Computed values

According to r2SCAN meta-GGA, tetragonal MgScSi$_{2}$ [P4/mmm] (same cell size and shape as MgScGe$_{2}$) has a ρ × λ parallel to the c axis of 12.67 10⁻¹⁶ Ω m².

At the r2SCAN meta-GGA level, trigonal MgLaNi$_{2}$Ga$_{2}$ [P$\bar{3}$m1] shows a ρ × λ parallel to the c axis of 19.80 10⁻¹⁶ Ω m².

According to r2SCAN meta-GGA, CdLaZnIn2 [I-4m2] has a ρ × λ parallel to the c axis of 23.50 10⁻¹⁶ Ω m².

According to r2SCAN meta-GGA, trigonal SrMgZn$_{2}$Si$_{2}$ [P$\bar{3}$m1] has a ρ × λ parallel to the c axis of 110.1 10⁻¹⁶ Ω m².